HfNb$_{3}$O$_{6}$ in R-3 by r²SCAN (remark: without LO-TO splitting) → highest-frequency Γ mode without LO–TO splitting 789 cm-1
LiAgSO4 in I-4 by PBEsol (remark: without LO-TO splitting) → highest-frequency Γ mode without LO–TO splitting 1042 cm-1
Nb$_{4}$AuGaC$_{2}$ in P-6m2 by PET-MAD-S 1.6 (machine-learned potential) (remark: without LO-TO splitting) → highest-frequency Γ mode without LO–TO splitting 616 cm-1
ZrSnPtS$_{6}$ in P3m1, shear strain of +2.25% between the [1-100] and [0001] directions by HSE06+D3(BJ) (remark: without LO-TO splitting) → highest-frequency Γ mode without LO–TO splitting 384 cm-1